DFT results

GaZnIrRu (space group F-43m) was studied in r2SCAN, where its magnetic moment equals 0.05 μ_B/atom.